When Cu7GeIn8Te16 (I-4) (non-spin-polarized) is calculated with HSEsol, the formation energy is -0.32 eV per atom.

We ran HSE06 on AlAuNb (P63/mmc) (remark: doubtful: it includes the strain energy of another functional's geometry) and found that its formation energy is -0.33 eV per atom.

When RbTmZnBr6 (P312) is calculated with r2SCAN+rVV10, the formation energy is -1.70 eV per atom.

When SrAlSi (P-6m2) is calculated with r2SCAN, the formation energy is -0.47 eV per atom.

We ran PBEsol on Al3Ir2RhRu3Ti3 (Imm2) and found that its formation energy is -0.97 eV per atom.

We ran PBEsol on BaMg2Sb2 (P-3m1) and found that its formation energy is -0.78 eV per atom.

When tetragonal chalcocite (Cu2S) is calculated with r2SCAN, the formation energy is -0.20 eV per atom. Experiment gives Cu2S (phase not stated) a formation enthalpy of -79.5 kJ/mol.

When O10Pu4U (I4/m) is calculated with r2SCAN+U, the formation energy is -3.63 eV per atom.

When OV6 (P-31m) is calculated with TM, the formation energy is -0.46 eV per atom.

When ClInO3Se (P21/m) is calculated with SevenNet-0 (machine-learned potential), the formation energy is -1.13 eV per atom.

When O17Si5SrYb4 (P21/m) is calculated with r2SCAN, the formation energy is -3.29 eV per atom.

We ran HSE06+D3 on As2BaSi (I-42d) and found that its formation energy is -0.79 eV per atom.

When Mn4GeSe8 (R-3m) is calculated with r2SCAN, the formation energy is -0.62 eV per atom.

When NNb3 (C2221) is calculated with PBEsol, the formation energy is -0.74 eV per atom.

We ran r2SCAN on O8SrTiV2 (P-3m1) and found that its formation energy is -2.95 eV per atom.

When ScSnTe3 (P21/m) is calculated with r2SCAN+rVV10, the formation energy is -0.79 eV per atom.

When AlN3Ti4 MAX phase is calculated with HSE06+D3, the formation energy is -1.69 eV per atom.

When TaNb2Co6Cu3 (Immm) is calculated with HSE06, the formation energy is 0.23 eV per atom.

When Hg3K2S8Sn2 (Aea2) is calculated with r2SCAN, the formation energy is -0.65 eV per atom.

We ran r2SCAN on Li5BiO (P4/mmm) and found that its formation energy is -1.05 eV per atom.

We ran r2SCAN on BaO18Ru3Sr5TaTi (R3) and found that its formation energy is -2.58 eV per atom.

We ran r2SCAN+rVV10 on AgAlO4Si (I-4) and found that its formation energy is -2.52 eV per atom.

When Ga2O2SnTi5 (Amm2) is calculated with MACE-MPA-0 (machine-learned potential), the formation energy is -1.18 eV per atom.

When N5Ta4 (I4/m) is calculated with LDA, the formation energy is -1.48 eV per atom.